Within r2SCAN+rVV10, MoSSe [P3̄m1] is found to have a vibrational entropy (50 K) of 5.1 J/(mol K), a vibrational entropy (100 K) of 18.9 J/(mol K), a vibrational entropy (200 K) of 50.1 J/(mol K), a vibrational entropy (298 K) of 74.4 J/(mol K), a vibrational entropy (600 K) of 123.3 J/(mol K) and a vibrational entropy (1000 K) of 160.5 J/(mol K).

Within r2SCAN, Heusler Co₂MnSn is found to have a vibrational entropy (50 K) of 6.0 J/(mol K), a vibrational entropy (100 K) of 29.6 J/(mol K), a vibrational entropy (200 K) of 78.8 J/(mol K), a vibrational entropy (298 K) of 114.0 J/(mol K), a vibrational entropy (600 K) of 180.8 J/(mol K) and a vibrational entropy (1000 K) of 231.2 J/(mol K).

Ba3Sb2S7 [C2/c] was studied in r2SCAN+rVV10, where its vibrational entropy (50 K) equals 65 J/(mol K), its vibrational entropy (100 K) equals 169 J/(mol K), its vibrational entropy (200 K) equals 330 J/(mol K), its vibrational entropy (298 K) equals 438 J/(mol K), its vibrational entropy (600 K) equals 640 J/(mol K) and its vibrational entropy (1000 K) equals 791 J/(mol K).

Within r2SCAN+U, Ni₂O₇V₂ [P2₁/c] is found to have a vibrational entropy (50 K) of 8 J/(mol K), a vibrational entropy (100 K) of 40 J/(mol K), a vibrational entropy (200 K) of 121 J/(mol K), a vibrational entropy (298 K) of 192 J/(mol K), a vibrational entropy (600 K) of 351 J/(mol K) and a vibrational entropy (1000 K) of 483 J/(mol K).

Within r2SCAN, SiSn₃Zr₅ [P6₃/mcm] is found to have a vibrational entropy (50 K) of 27.0 J/(mol K), a vibrational entropy (100 K) of 99.9 J/(mol K), a vibrational entropy (200 K) of 220.5 J/(mol K), a vibrational entropy (298 K) of 302.4 J/(mol K), a vibrational entropy (600 K) of 453.6 J/(mol K) and a vibrational entropy (1000 K) of 567.0 J/(mol K).

BaGeIrO₆ [P312] was studied in r2SCAN, where its vibrational entropy (50 K) equals 18.9 J/(mol K), its vibrational entropy (100 K) equals 54.9 J/(mol K), its vibrational entropy (200 K) equals 125.1 J/(mol K), its vibrational entropy (298 K) equals 185.4 J/(mol K), its vibrational entropy (600 K) equals 318.6 J/(mol K) and its vibrational entropy (1000 K) equals 427.5 J/(mol K).

wakefieldite (O₄VY) was studied in r2SCAN, where its vibrational entropy (50 K) equals 5.4 J/(mol K), its vibrational entropy (100 K) equals 26.4 J/(mol K), its vibrational entropy (200 K) equals 75.0 J/(mol K), its vibrational entropy (298 K) equals 115.2 J/(mol K), its vibrational entropy (600 K) equals 202.2 J/(mol K) and its vibrational entropy (1000 K) equals 273.6 J/(mol K).

Within r2SCAN+U, ScTi2VO6 [P1] is found to have a vibrational entropy (50 K) of 4 J/(mol K), a vibrational entropy (100 K) of 26 J/(mol K), a vibrational entropy (200 K) of 96 J/(mol K), a vibrational entropy (298 K) of 163 J/(mol K), a vibrational entropy (600 K) of 313 J/(mol K) and a vibrational entropy (1000 K) of 434 J/(mol K).

Within r2SCAN, ordered Cs₀.₅Na₀.₅GaH₄ [R3̄] is found to have a vibrational entropy (50 K) of 25.8 J/(mol K), a vibrational entropy (100 K) of 55.2 J/(mol K), a vibrational entropy (200 K) of 96.6 J/(mol K), a vibrational entropy (298 K) of 127.8 J/(mol K), a vibrational entropy (600 K) of 196.2 J/(mol K) and a vibrational entropy (1000 K) of 259.2 J/(mol K).

MnSO4 [Cmcm] was studied in r2SCAN+U, where its vibrational entropy (50 K) equals 7.8 J/(mol K), its vibrational entropy (100 K) equals 30.0 J/(mol K), its vibrational entropy (200 K) equals 73.2 J/(mol K), its vibrational entropy (298 K) equals 108.6 J/(mol K), its vibrational entropy (600 K) equals 189.0 J/(mol K) and its vibrational entropy (1000 K) equals 258.0 J/(mol K). In the lab, it shows a standard entropy of 112.1 J/(mol K) (orthorhombic).

Within r2SCAN, BaSrZn2O2Te2 [P3m1] is found to have a vibrational entropy (50 K) of 40.8 J/(mol K), a vibrational entropy (100 K) of 111.2 J/(mol K), a vibrational entropy (200 K) of 215.2 J/(mol K), a vibrational entropy (298 K) of 286.4 J/(mol K), a vibrational entropy (600 K) of 419.2 J/(mol K) and a vibrational entropy (1000 K) of 520.0 J/(mol K).

B2 InRh was studied in r2SCAN, where its vibrational entropy (50 K) equals 7.4 J/(mol K), its vibrational entropy (100 K) equals 26.2 J/(mol K), its vibrational entropy (200 K) equals 55.2 J/(mol K), its vibrational entropy (298 K) equals 74.0 J/(mol K), its vibrational entropy (600 K) equals 108.2 J/(mol K) and its vibrational entropy (1000 K) equals 133.6 J/(mol K).